DFT (r2SCAN) run on cubic Au1 Pd1 Ti6 (Pm-3) finished: softest optical mode frequency at q = 0 (negative if unstable) = 120.5 cm^-1, linear CTE α_avg (300 K) = 9.291 10⁻⁶/K, Grüneisen γ(300 K) = 1.680, Cp (300 K) = 195.36 J/(mol K), entropy at 298.15 K = 253.36 J/(mol K)
DFT (r2SCAN) run on orthorhombic Pd1 Zn1 Zr1 (Cmcm) finished: energy above the hull (EAH) = 0.0 meV atom⁻¹, cohesive energy of the solid = 4.36 eV atom⁻¹, DOS at the Fermi level = 0.58 per eV per atom, Sommerfeld constant without mass enhancement = 4.11 mJ/(mol K²), D_calc = 8.44 g/cc
r2SCAN+rVV10, harmonic, at constant volume run on alpha-Bi2O2(SeO3) (Aem2) finished: harmonic heat capacity at 298 K by r2SCAN = 162.4 J/(mol K)
DFT (r2SCAN) run on Ag9In4 with 7 of 36 Ag atoms replaced by Au and 8 of 16 In atoms by Ga (remark: it fails the test of stability) finished: relative formation volume = -4.73 %, enthalpy of formation = -0.0682 eV/atom, energy relative to competing phases = 0.045 eV/atom
DFT (r2SCAN) run on tetragonal Eu1 P2 Ru2 (I4/mmm) finished: energy above the hull (EAH) = 0.0 meV atom⁻¹, cohesive energy of the solid = 5.38 eV atom⁻¹, DOS at the Fermi level = 0.43 per eV per atom, Sommerfeld constant without mass enhancement = 5.05 mJ/(mol K²), D_calc = 7.92 g/cc
r2SCAN+rVV10 run on trigonal In2 Sb1 (P-3m1) finished: energy above the hull (EAH) = 65 meV atom⁻¹, cohesive energy of the solid = 2.77 eV atom⁻¹, DOS at the Fermi level = 0.38 per eV per atom, Sommerfeld constant without mass enhancement = 2.70 mJ/(mol K²), D_calc = 6.83 g/cc, formation enthalpy with spin-orbit coupling = -0.072 eV atom⁻¹
DFT (r2SCAN) run on tetragonal In2 Sn1 (I4/mmm) finished: cohesive energy of the solid = 2.61 eV atom⁻¹, DOS at the Fermi level = 0.47 per eV per atom, Sommerfeld constant without mass enhancement = 3.33 mJ/(mol K²), D_calc = 7.20 g/cc, formation enthalpy with spin-orbit coupling = 0.080 eV atom⁻¹
r2SCAN+rVV10 run on tetragonal Ag1 Ga1 Ge1 Se4 (I-4) finished: phonon entropy Sph(50 K) = 45.5 J/(mol K), phonon entropy Sph(100 K) = 109.9 J/(mol K), phonon entropy Sph(200 K) = 205.8 J/(mol K), phonon entropy Sph(298 K) = 270.2 J/(mol K), phonon entropy Sph(600 K) = 388.5 J/(mol K), phonon entropy Sph(1000 K) = 476.7 J/(mol K)
r2SCAN+U run on tetragonal Ba2 Co1 O6 Sb1 (I4/mmm) finished: phonon entropy Sph(50 K) = 15 J/(mol K), phonon entropy Sph(100 K) = 61 J/(mol K), phonon entropy Sph(200 K) = 155 J/(mol K), phonon entropy Sph(298 K) = 231 J/(mol K), phonon entropy Sph(600 K) = 387 J/(mol K), phonon entropy Sph(1000 K) = 510 J/(mol K)
PBEsol+DMFT run on tetragonal Co1 Si2 W1 Zr1 (I-4m2), +3% (110) biaxial strain, out-of-plane dimension fixed finished: γ = 28.565 mJ/(mol K²)
PBEsol+DMFT run on cubic Hf2 Mo1 Pd1 (Fm-3m) finished: γ = 4.184 mJ/(mol K²)
DFT (r2SCAN) run on orthorhombic Co1 Pa2 S5 Zr1 (Cmc2_1) finished: energy above the hull (EAH) = 59 meV atom⁻¹, cohesive energy of the solid = 5.86 eV atom⁻¹, DOS at the Fermi level = 0.39 per eV per atom, Sommerfeld constant without mass enhancement = 8.28 mJ/(mol K²), D_calc = 7.64 g/cc, formation enthalpy with spin-orbit coupling = -1.641 eV atom⁻¹